DFT results

Fm-3m CaF2(110) on Pnma Ca3AsN(100) by r2SCAN+rVV10 with HSE06 band edges -> valence band offset of CaF2 with respect to Ca3AsN -6.42 eV, conduction band offset of CaF2 with respect to Ca3AsN 1.44 eV
FeNi5Pd6 [P2/m, monoclinic] by r2SCAN+SOC -> spin part of the magnetisation 0.71 T